Calculated properties

With HSE06 fit to orders, Monte Carlo, we obtain for Ni2Ba2O5 (R32) (transition: Néel) a Néel temperature by the fit to orders in HSE06 of 137 K.